arsine (R3) was studied in rev-vdW-DF2, where its magnetic moment equals 0.00 μB/formula unit.
Within DFT-r2SCAN, KCo3O6 (P-31m) is found to have a total magnetization of 0.00 μB per formula unit.
Y2Pd2O7 (Fd-3m) was studied in r²SCAN+rVV10, where its magnetic moment equals 0.00 μB/formula unit.
Within DFT-r2SCAN, Th2ReOs3 (Cmcm) is found to have a magnetic moment of 0.00 μB/formula unit.
Li13Si3 (Pm-3m) was studied in DFT-PBE, where its total spin moment equals 0.00 μB/formula unit.
Ba2SnPbOs2O12 (C2) was studied in DFT-HSE06 (remark: another spin order may be lower), where its magnetic moment equals 2.00 μB per formula unit.
Within DFT-PBEsol, Y2MnCo3 (R-3m) is found to have a net moment of 2.88 μB/formula unit.
ZrIrSn (P-62c) was studied in DFT-PBE, where its net magnetic moment equals 0.00 μB/formula unit.
Within DFT-PBEsol, MnAu4Ag (P4/mmm) (remark: not the ground state) is found to have a total magnetization of 4.19 μB per formula unit.
Within DFT-r2SCAN, NaCa2IO6 (P21/c) is found to have a total spin moment of 0.00 μB per formula unit.
CaLu3CO3 (I4132) was studied in DFT-r2SCAN, where its total magnetization per formula unit equals 0.00 μB.
Within DFT-r2SCAN, Ba2WCuO6 (I4/mmm) (remark: other calculations of this phase find no net moment) is found to have a magnetic moment per formula unit of 1.0 μB.
Within DFT-r2SCAN, Ca4NiAu3 (Cm) is found to have a total magnetic moment of 0.00 μB per formula unit.
Within r²SCAN+rVV10, Pt3CTe (P21) is found to have a total magnetic moment of 0.00 μB/formula unit.
Within PBE+D3, europium diselenide (I4/mcm) (remark: in its own antiferromagnetic order) is found to have a total magnetic moment per formula unit of 0.00 μB.
LuCo4Au (F-43m) was studied in vdW-DF, where its magnetic moment equals 5.52 μB per formula unit.
Within WC, FePdCo2 (I4/mmm) (remark: another spin order may be lower) is found to have a total spin moment of 6.50 μB per formula unit.
CaTa2O4 (Cmcm) was studied in DFT-r2SCAN, where its total magnetization equals 0.00 μB per formula unit.
KCd11(CN2)12 (C2/m) was studied in B3LYP, where its magnetic moment equals 0.00 μB/formula unit.
Within r²SCAN+rVV10, CrSeS (C2/m) is found to have a magnetic moment of 0.00 μB per formula unit.
NaMnTe2 (P3121) was studied in DFT-r2SCAN, where its magnetic moment equals 4.0 μB per formula unit.
Ca5Ni2Sb (I4/mcm) was studied in DFT-PBEsol, where its total spin moment equals 0.00 μB/formula unit.
Within rev-vdW-DF2, Hf2IrSi (Amm2) is found to have a magnetic moment of 0.00 μB/formula unit.
Co3Ga (P63/mmc) was studied in DFT-r2SCAN, where its total magnetization equals 4.98 μB per formula unit.
MgBe5N4 (R3m) was studied in DFT-r2SCAN, where its magnetic moment equals 0.00 μB/formula unit.
LiRh3H8 (Pm-3m) was studied in DFT-PBEsol, where its magnetic moment equals 0.00 μB/formula unit.
Li3Ni2SbO6 (Fddd) was studied in r²SCAN+U, where its magnetic moment equals 0.00 μB per formula unit.
CoAu2Ni2 (I4mm) was studied in HSE12 (remark: another spin order may be lower), where its net moment equals 3.79 μB/formula unit.
Within r²SCAN+rVV10, PdCO3 (Pnma) is found to have a total magnetic moment of 0.00 μB/formula unit.
Sc2MnAlBi (P4/nmm) was studied in r²SCAN+rVV10, where its net moment per formula unit equals 0.00 μB.
Within DFT-PBEsol, Mn3HgTe4 (Pm) (remark: not the ground state) is found to have a total magnetic moment per formula unit of 14.71 μB.
MgMnIn4Se8 (R3m) was studied in SCAN+rVV10 (remark: not the ground state), where its magnetic moment equals 4.98 μB per formula unit.